Simulation summary

formula  symmetry  method  remark  result
CoFeP2O7  P1  r2SCAN+U  -  magnetic moment 0.00 μB/formula unit
RuWO5  I4mm  OFR2  another spin order may be lower  net moment 1.07 μB/formula unit
triclinic K₂H₄CoTe₂O₁₀  P-1  HSE12s  another spin order may be lower  total magnetization per formula unit 1.00 Bohr magnetons
monoclinic W₆O₁₅N  Pm  GGA-PBEsol  -  magnetic moment 0.00 μB/formula unit
Ta2MnFe3  P63/mmc  r²SCAN  -  total magnetization 2.07 μB per formula unit
orthorhombic AgCl  Cmcm  r2SCAN+rVV10  -  magnetic moment 0.00 μB/formula unit
rhombohedral CeZr₄N₅  R-3m  r²SCAN  -  magnetic moment 0.00 μB per formula unit
tetragonal Be₂PtS₃  P4₂/mmc  r²SCAN  -  magnetic moment 0.00 μB/formula unit
orthorhombic CoNi₃Au₂Cu₂N₂  Fmmm  LDA  another spin order may be lower  magnetic moment per formula unit 1.25 μB
Mn2Ir2Co2GaSi  P-4m2  LDA  -  magnetic moment per formula unit 9.00 μB
tetragonal Cl₂·H₂O  I-4  r2SCAN+D4  -  net moment per formula unit 0.00 μB
tetragonal HfVMoN  P4/nmm  r²SCAN  -  magnetic moment 1.27 μB per formula unit
hexagonal HfTi  P-6m2  r2SCAN+rVV10  -  magnetic moment 0.00 μB per formula unit
hexagonal Nd₃Y₄Pt₃  P6₃mc  r²SCAN  4f moments left out  total spin moment 2.53 μB per formula unit
orthorhombic CoMnO₂  Pmc2₁  r2SCAN+U  -  total magnetic moment per formula unit 2.0 μB
tetragonal CrFeHgZn  P4mm  RPBE  not the ground state; doubtful: it relaxed to a cell whose proportions differ from the given one's by over 8%  magnetic moment 6.35 μB per formula unit
trigonal Ba₅Ni₂V₃O₁₄  P-3m1  PBE+U  another spin order may be lower  total spin moment 4.99 μB/formula unit
tetragonal BaSrScSbO₆  I-4  HSE  -  total magnetic moment 0.00 μB/formula unit
orthorhombic Ca₂Si  Pnma  GGA-PBEsol  -  total spin moment per formula unit 0.00 μB
SrRhCu  C2/m  r²SCAN  -  total magnetization per formula unit 0.08 Bohr magnetons
orthorhombic Mn₂N  Pnnm  r²SCAN  another spin order may be lower  magnetic moment 5.04 μB per formula unit
TiSi2-type RuAl₂  -  r²SCAN  -  total magnetization 0.00 μB per formula unit
FeSiO3  Pbca  revPBE  in its own antiferromagnetic order  net moment 0.00 μB/formula unit
hexagonal Hf₂Ti₂Mn₅Ni₃  P6₃/mmc  GGA-PBE  another spin order may be lower  net magnetic moment 2.06 μB/formula unit